Q: What does DFT-PBEsol give for zinc blende GaP (space group F-43m)?
A: The me* is 0.32 mₑ.
In experiments on it, the electron mass is 0.35 m_e (zincblende, X minimum).

Task: estimate the DFT-PBEsol result for Na2HgSe2 (space group I4/mmm).
Answer: me* 0.26 mₑ

Q: What does GFN1-xTB (tight binding) give for ordered W0.25Mo0.75S2 (space group Pmm2) ((010) biaxial strain, ε = +2%) (remark: doubtful: it relaxed to a cell whose proportions differ from the given one's by over 8%)?
A: The me* is 0.78 mₑ.

Q: What does DFT-PBEsol give for BN (space group F-43m) ((110) biaxial strain, ε = -2%)?
A: The me* is 0.38 mₑ.

Task: estimate the LDA (VWN) result for rock-salt SrTe (space group Fm-3m).
Answer: me* 0.34 mₑ

Task: estimate the r²SCAN+rVV10 result for β-Cu2HgI4.
Answer: me* 0.27 mₑ

Task: estimate the DFT-PBE result for cubic perovskite CsHgF3 (pressure: 2.5 GPa).
Answer: me* 0.34 mₑ

Q: What does DFT-PBE give for TiSi2C3 (space group I-4m2) ((001) biaxial strain, ε = +1%) (remark: doubtful)?
A: The me* is 0.31 mₑ.